DFT results

Within AFQMC on the volume (with the RPA's size correction), BaZrN2 [P4/nmm] is found to have a bulk modulus by AFQMC of 104.1 GPa, a volume by AFQMC of 18.17 Å³ per atom and a correction by AFQMC to the volume of -0.5 %.